Simulation summary

Crystal & Symmetry & Case & measured & Method & Remark & Result \\
\hline
cubic HgTe & F-43m, cubic & - & longitudinal speed of sound 2.76 km/s (298 K), Debye temperature 141 K (sphalerite) & PBEsol & doubtful & longitudinal speed of sound in a polycrystal 2.700 km/s; transverse speed of sound in a polycrystal 1.208 km/s; elastic Debye temperature 124.5 K \\
cubic PdZnBi & F-43m, cubic & - & - & phonons alone in PBEsol, at 300 K & - & mean free path of electrons at 300 K 8.7 nm \\
NaCrTe & P4/nmm & - & - & r²SCAN+rVV10 & - & largest atomic moment 3.91 μB; magnetisation 0.00 T; lead of parallel spins over the best other order -417 meV per magnetic atom \\
hexagonal Ba$_{2}$NiTiO$_{5}$ & P6$_{3}$/mmc, hexagonal & - & - & HSE06 & - & computed band gap 2.0 eV \\
orthorhombic GdPt & Pnma, orthorhombic & - & - & PBE & - & density 12.74 g/cm³; cohesive energy 5.83 eV/atom; states at Fermi level 0.65 per eV per atom \\
hexagonal Sc$_{2}$Si & P6$_{3}$/mmc, hexagonal & on the lattice of Sc2Al & - & r2SCAN & without LO-TO splitting & highest zone-center phonon frequency 270 cm-1 \\
SrAg5 & P6/mmm & - & - & PBE & - & formation energy -0.2 eV/atom \\
FeAl & Pm-3m & (110) surface, 6.0 Å film & - & PBEsol & - & surface energy 2.3 J/m2 \\